Computed values

At the DFT-LDA level, ordered Ga₀.₇₅Al₀.₂₅N (space group P4̄3m, No. 215) shows a conventional cell volume of 87.11 Å³, a number of atoms in the cell of 8 and a volume per atom of 10.89 Å³.
At the hybrid DFT (HSE06) level, Ir₅Al₃ (space group Cmmm, No. 65) shows a unit cell volume (16 atoms) of 219.5 Å³ and a volume per atom of 13.72 Å³.